When RbAuBr3 (C2/m) is calculated with HSE06+SOC, the intrinsic Seebeck coefficient at 600 K is -135 μV K⁻¹ and the intrinsic Seebeck coefficient at 900 K is -88 μV K⁻¹.

We ran r2SCAN on Ti3BiH (#221) and found that its interband contribution to ε2 at 0.5 eV is 67, its interband contribution to ε2 at 0.75 eV is 41, its interband contribution to ε2 at 1 eV is 32, its interband contribution to ε2 at 1.25 eV is 32, its interband contribution to ε2 at 1.5 eV is 26 and its interband contribution to ε2 at 2 eV is 20.

When BaAu2GeS4 (#20) is calculated with r2SCAN, the conduction-band effective mass along a is 0.30 mₑ, the electron effective mass along the c axis is 0.31 mₑ and the me*[010] is 0.57 mₑ.

We ran r2SCAN on Ac4GeS3 (#139) and found that its net spin moment is 0.00 μB/atom.

When C4H12Ag2N4O8Pt (#14) (at p = 1 GPa) is calculated with rVV10, the me* is 1.75 mₑ.

When Ba5V5O14 (#5) is calculated with r2SCAN+U, the MFA critical temperature Tc is 221 K and the Curie-Weiss temperature θCW is 155 K.

We ran r2SCAN on MnInO3 (#9) and found that its density ρ is 6.41 g/cm³, its cohesive energy (E_coh) is 4.74 eV atom⁻¹ and its total DOS at the Fermi energy is 0.049 per eV per atom.

We ran r2SCAN on MnAu8 (#139) and found that its Mn 3d orbital occupancy per atom is 5.4, its centre of gravity of the occupied Mn 3d states with respect to the Fermi energy is -3.72 eV, its Au 5d orbital occupancy per atom is 9.8 and its centre of gravity of the occupied Au 5d states with respect to the Fermi energy is -4.49 eV.